First-principles data

When ScRhGa in P$\bar{6}$2m, No. 189 is calculated with r2SCAN, the unscreened plasma energy of the conduction electrons is 3.31 eV, the minimum unscreened plasma energy over polarizations is 2.87 eV, the first (lowest) plasmon energy is 14.49 eV, the total solar absorptance of an opaque surface is 40 %, the visible light transmittance of a 10 nm film is 27 % and the spectral width of the indefinite-permittivity range is 0.00 eV.

When ReCo$_{2}$Si in Fm$\bar{3}$m, No. 225 is calculated with r2SCAN (remark: doubtful; without LO-TO splitting), the highest phonon wavenumber at q = 0 (without LO–TO splitting) is 280 cm⁻¹.

We ran HSE06+SOC on the Al$_{x}$Ga$_{1-x}$Sb (x = 0.6875)/gallium antimonide heterojunction, (001) orientation, at the in-plane lattice constant of InAs and found that its conduction band offset E$_{c}$(GaSb) − E$_{c}$(Al$_{0.6875}$Ga$_{0.3125}$Sb) is -0.386 eV, its valence band offset E$_{v}$(Al$_{0.6875}$Ga$_{0.3125}$Sb) − E$_{v}$(GaSb) is -0.302 eV, its calculated bandgap of Al$_{0.6875}$Ga$_{0.3125}$Sb is 1.30 eV and its calculated bandgap of GaSb is 0.610 eV.

We ran r2SCAN+D3(BJ)-ATM on Rb$_{2}$KZrOF$_{5}$ in I4mm, No. 107 and found that its V/N is 18.9 A^3/atom.

When BaAg$_{2}$PuCl$_{8}$ in P$\bar{1}$, No. 2 is calculated with r2SCAN+rVV10 shifted to the HSE06 gap, the calculated absorption threshold measured from the band-gap energy is 0.01 eV, the photon energy at which the direct absorption coefficient reaches 10 μm⁻¹ is 4.98 eV, the α$_{direct}$ at λ = 589 nm is 2.2 per μm and the ideal solar cell efficiency η (thickness L = 0.5 μm, direct absorption) is 30.9 %.

When hole transport in Ca$_{2}$In$_{2}$O$_{5}$ in Ima2, No. 46 is calculated with r2SCAN+SOC, the maximum PF/τ at 300 K is 8.5 ×10¹⁰ W/(m K² s), the maximum PF/τ at 600 K is 16 ×10¹⁰ W/(m K² s) and the maximum PF/τ at 900 K is 22 ×10¹⁰ W/(m K² s).

When Ir-193 Moessbauer spectrometry of SrIr$_{2}$GeSi in P4/nmm, No. 129 is calculated with r2SCAN, the site-averaged isomer shift δ$_{IS}$ (rel. to Ir metal) is 0.48 mm/s.

When electrons in the conduction band of RhTeCl in C2/m, No. 12 is calculated with r2SCAN+SOC (remark: The undoped crystal's own electrons and holes change the coefficient by 10 μV/K or more up to 10¹⁹ per cm³ at 900 K, and the second set's often at heavier doping and lower temperature too. Those values hang on the gap, and on giving electrons and holes the same relaxation time. r2SCAN usually makes a gap too narrow. HSE06 gives these bands a gap of 1.63 eV), the maximum PF/τ at 300 K is 27 ×10¹⁰ W/(m K² s), the maximum PF/τ at 600 K is 65 ×10¹⁰ W/(m K² s) and the maximum PF/τ at 900 K is 90 ×10¹⁰ W/(m K² s).

We ran r2SCAN on Sr$_{2}$NF in Fd$\bar{3}$m, No. 227 and found that its E above hull is 0.0 meV atom⁻¹, its cohesion energy is 4.38 eV per atom and its mass per unit volume is 4.59 g/cc.

When Y$_{4}$P$_{2}$S in R$\bar{3}$m, No. 166 is calculated with r2SCAN, the formation enthalpy is -1.74 eV per atom.

When SrNpO$_{4}$ in C2/m, No. 12 is calculated with r2SCAN, the E above hull is 66 meV atom⁻¹, the cohesion energy is 6.13 eV per atom, the mass per unit volume is 7.77 g/cc and the formation energy E$_{f}$ calculated with spin–orbit coupling (SOC) is -3.246 eV per atom.

When the (10$\bar{1}$0) surface of alpha-MnTe in P6$_{3}$/mmc, No. 194 (top layer Te, then 2 Mn) is calculated with r2SCAN+rVV10, the m$_{loc}$ of the uppermost Mn sites is 4.32 μ_B.

When 211 MAX phase Nb$_{2}$AlC is calculated with r2SCAN+rVV10 (remark: without LO-TO splitting), the highest phonon wavenumber at q = 0 (without LO–TO splitting) is 640 cm⁻¹.

We ran r2SCAN on SrY$_{2}$S$_{3}$ in Immm, No. 71 and found that its C$_{abs}$/V of a small sphere in water (400–700 nm) is 43 μm²/μm³ and its C$_{abs}$/V of a small sphere in water (700–1350 nm) is 13 μm²/μm³.

We ran r2SCAN+SOC on AgMnO$_{4}$ in P2$_{1}$/c, No. 14 (remark: The undoped crystal's own electrons and holes change the coefficient by 10 μV/K or more up to 10¹⁸ per cm³ at 600 K and up to 10²⁰ at 900 K, and the second set's often at heavier doping and lower temperature too. Those values hang on the gap, and on giving electrons and holes the same relaxation time. r2SCAN usually makes a gap too narrow. HSE06 gives these bands a gap of 1.41 eV) and found that its intrinsic carrier concentration at 600 K is 6.1e+17 per cm³ and its intrinsic carrier concentration at 900 K is 1.3e+19 per cm³.

We ran r2SCAN on Y$_{2}$W$_{2}$C$_{3}$ in C2/m, No. 12 and found that its C$_{abs}$/V of a small sphere in water (400–700 nm) is 19 μm²/μm³ and its C$_{abs}$/V of a small sphere in water (700–1350 nm) is 5.9 μm²/μm³.

When the (10$\bar{1}$0) surface of W$_{3}$Fe$_{2}$Si$_{3}$ in P6$_{3}$/mcm, No. 193 is calculated with r2SCAN, the work function Φ is 4.86 eV.

When Pnnm Bi2O2S(021) on P-3m1 CaMg2Sb2(0001) is calculated with r2SCAN+rVV10, the interface separation energy is 0.96 J/m2 and the minimum interfacial distance is 1.92 Å.

When the V$_{\mathrm{Y}}$ defect in CaY$_{2}$O$_{4}$ in Cmcm, No. 63 is calculated with HSE06, the ε(2-/3-) − E$_{v}$ is 1.51 eV and the E$_{c}$ − ε(2-/3-) is 3.22 eV.

When Cu$_{3}$Ge$_{18}$O$_{32}$ in Cm, No. 8 is calculated with r2SCAN, the mass per unit volume is 6.26 g/cc, the E$_{compound}$ − E$_{competing}$ phases is 41 meV atom⁻¹, the cohesion energy is 4.86 eV per atom and the DOS at the Fermi level is 0.05 per eV per atom.

We ran r2SCAN on the (110) surface of MgMnRhPt in F-43m (6.5 Å film) and found that its work function Φ is 4.40 eV.

We ran r2SCAN on BaNdGaO4 in P212121 and found that its second-order elastic constant C$_{11}$ is 217 GPa, its second-order elastic constant C$_{12}$ is 47.0 GPa, its second-order elastic constant C$_{13}$ is 77.4 GPa, its second-order elastic constant C$_{22}$ is 157 GPa, its second-order elastic constant C$_{23}$ is 85.7 GPa and its second-order elastic constant C$_{33}$ is 219 GPa.

We ran r2SCAN on MgScON in P4/mmm, No. 123 and found that its m$_{e}$* is 0.30 m_e.

We ran PET-OMat-S (machine-learned potential) on Mg$_{3}$Cu$_{3}$S$_{4}$Te$_{2}$ in P3m1, No. 156 (P = 1 GPa) and found that its lowest zone-center optical phonon frequency (negative if imaginary) is 16.33 cm⁻¹.